According to r²SCAN+rVV10 shifted to the HSE06 gap, LaCuTe2 [P2/m] has a principal refractive index at 589 nm (axis close to the bc-plane normal) of 3.88, a principal refractive index at 589 nm (axis inclined 9° to c) of 4.03 and a n (E ∥ b, λ = 589 nm) of 4.16.

At the r2SCAN level, CaZrPd6 [P4/mmm] shows a real permittivity ε′ at 633 nm of 22 and an imaginary dielectric function ε2(633 nm) of 30.

At the r²SCAN with HSE06 band edges level, substitutional C on the N site in chalcopyrite beryllium silicon nitride [I-42d] (under the most favorable growth conditions for the defect) shows a defect formation energy at the valence band maximum (q = +3) of 1.15 eV, a defect formation energy at the valence band maximum (q = +2) of 1.17 eV, a defect formation energy at the valence band maximum (q = +1) of 1.57 eV, a defect formation energy at the valence band maximum (q = 0) of 2.55 eV and a defect formation energy at the valence band maximum (q = -1) of 4.86 eV.

At the r2SCAN level, Hf5Si4 [P6_3/mcm] shows an absorption cross section per unit volume of a small sphere in water from 400 to 700 nm of 13 μm²/μm³ and an absorption cross section per unit volume of a small sphere in water from 700 to 1350 nm of 5.1 μm²/μm³.

According to r2SCAN, Ba6Y2Ga4O15 [P2/c] has a me* at 5° from the (100) plane normal of 0.41 m₀, an electron effective mass along b of 0.53 m₀ and an effective electron mass at 5° to the c direction of 0.61 m₀.

At the r²SCAN+rVV10 level, a film of P6_3mc ZnO(11-20) on C2/m NiPS3(001) shows a work of interfacial separation of 0.381 J/m², a shortest interatomic distance across the interface of 2.82 Å and a dipole-induced potential shift at the interface of 0.500 eV.

According to r2SCAN, Zr3Ti2Ge3 [P6_3/mcm] has a ΔHf of -0.87 eV per atom.

At the optPBE-vdW level, the Hg3STe2 (100) surface [Imm2] (6.7 Å thick) shows a surface ionisation energy of 5.37 eV.

At the r²SCAN+rVV10 level, Y5GaS9 [P-1] shows a hole effective mass at 15° from the normal to the ac plane of 0.72 m₀, a hole effective mass mh* at 15° to the [101] axis of 2.4 m₀ and a hole effective mass mh* at 20° to the [10−1] axis of 5.2 m₀.

According to r2SCAN, iridium(III) sulfate [R-3] has a B/G ratio of 1.96, a longitudinal speed of sound of 5.03 km/s, a S-wave velocity VS of 2.77 km/s, a Debye sound velocity vD of 3.09 km/s, a T_Debye of 396 K and a glass limit of κ_lat of 1.1 W/m·K.

According to r²SCAN+rVV10 with HSE06 band edges, monolayer ZrSeS stacked on monolayer PtS2 (remark: this method failed a lab check: barrier for holes) has a valence band offset of PtS2 with respect to ZrSeS of -0.652 eV.

According to r²SCAN+rVV10, Na2BaPuBr8 [P2/m] has a mean atomic volume of 34.6 Å³ per atom.